Calculated properties

compound & symmetry & method & result \\
\hline
RhBaKF6 & F-43m & r2SCAN meta-GGA & energy above the ground-state hull 4 meV atom⁻¹; atomisation energy per atom 4.46 eV per atom; theoretical density 4.84 g/cm^3 \\
Zr2Te & P-62m & r2SCAN meta-GGA & theoretical density 7.59 g/cm^3; E_hull (compound itself excluded from the hull) 110 meV atom⁻¹; atomisation energy per atom 5.18 eV per atom; density of states at the Fermi level 0.89 per eV per atom \\
Ta4FeCoO12 & Cmmm & r2SCAN+U & magnetization M 0.00 μB per atom \\
W5Zn4CuBa10O30 & C2/m & r2SCAN meta-GGA & saturation magnetization 0.017 T \\
kotoite-type manganese orthoborate & - & r2SCAN+U & electron effective mass 0.48 mₑ \\
Bi2Ti3Hf & C2/m & r2SCAN meta-GGA & Hf-site V_zz -18.7 ×10²¹ V/m²; Hf quadrupolar asymmetry parameter η_Q 0.53; magnitude of the Hf quadrupole coupling constant 1524 MHz; highest Hf NQR frequency 317 MHz \\
Ag3TlS2 & Pbcn & r2SCAN meta-GGA & electron effective mass m_e* along the a direction 0.29 mₑ; electron effective mass along [010] 0.30 mₑ; effective electron mass in the c direction 0.52 mₑ \\
AlMn6Ge & P4/mmm & r2SCAN meta-GGA & CIE 1976 lightness 76; CIE 1976 a* coordinate 2; CIE b* 3; C*_ab 4 \\